According to DFT (r2SCAN), thallium monochloride (No. 225) has a magnetic moment of 0.00 μB per formula unit.
According to r2SCAN+rVV10, CaMgSnTe3 (No. 156) has a magnetic moment of 0.00 μB per formula unit.
At the r2SCAN+U level, Na2FeIrO6 (No. 8) shows a magnetic moment of 0.00 μB per formula unit.
According to DFT (r2SCAN), sodium lanthanum disulfide (No. 5) has a magnetic moment of 0.00 μB per formula unit.
According to DFT (r2SCAN), VAu3 (No. 123) has a magnetic moment of 0.00 μB per formula unit.
At the DFT (r2SCAN) level, Y8Rh3Pt21 (No. 225) (remark: the magnetic order is undecided) shows a magnetic moment of 0.00 μB per formula unit.
According to DFT (r2SCAN), InN3 (No. 140) has a magnetic moment of 0.00 μB per formula unit.
At the DFT (r2SCAN) level, ZrFe3Ge2 (P21/m) shows a magnetic moment of 7.7 μB per formula unit.
At the DFT (r2SCAN) level, Ni2ZnSe (No. 139) shows a magnetic moment of 0.00 μB per formula unit.
According to r2SCAN+U, MgCo4F10 (No. 5) has a magnetic moment of 6.0 μB per formula unit.
At the HSEsol level, CsInSnCl6 (No. 33) shows a magnetic moment of 0.00 μB per formula unit.
At the DFT (r2SCAN) level, V2Mn3Ga (No. 164) shows a magnetic moment of 4.36 μB per formula unit.
At the r2SCAN+rVV10 level, KSbO2 (C2/c) shows a magnetic moment of 0.00 μB per formula unit.
According to DFT (r2SCAN), InGa2AlO6 (No. 33) has a magnetic moment of 0.00 μB per formula unit.
At the DFT (r2SCAN) level, CuSiAsS (No. 160) shows a magnetic moment of 0.00 μB per formula unit.
At the DFT (r2SCAN) level, SrCa2Al6C6 (No. 162) shows a magnetic moment of 0.00 μB per formula unit.
At the DFT (r2SCAN) level, NiPt2Cu (No. 123) shows a magnetic moment of 1.37 μB per formula unit.
According to DFT-PBE, ScNiP (No. 62) has a magnetic moment of 0.00 μB per formula unit.
According to r2SCAN+rVV10, MoGe3P5 (No. 2) has a magnetic moment of 0.00 μB per formula unit.
At the r2SCAN+rVV10 level, beryllium phosphinate (No. 92) shows a magnetic moment of 0.00 μB per formula unit.
According to DFT (r2SCAN), NbFe3 (No. 166) has a magnetic moment of 6.10 μB per formula unit.
According to DFT-PBEsol, Ti2AuAg3 (No. 99) (remark: another spin order may be lower) has a magnetic moment of 0.79 μB per formula unit.
According to MGGAC, Ba2ScRuO6 (No. 225) (remark: not the ground state) has a magnetic moment of 3.00 μB per formula unit.
At the DFT (LDA) level, NiAuCo3In (No. 187) (remark: another spin order may be lower) shows a magnetic moment of 4.59 μB per formula unit.